Within r2SCAN+rVV10, Pm-3m TmTl(110) on Pna21 ZnGeN2(010) (remark: this method failed a lab check: work of separation) is found to have a work of separation of 2.25 J/m².
Within r2SCAN meta-GGA, the (001) surface plane of Ni6 Rh1 Zr2 [No. 12] (film 6.0 angstroms in thickness) is found to have a work function of 4.88 eV.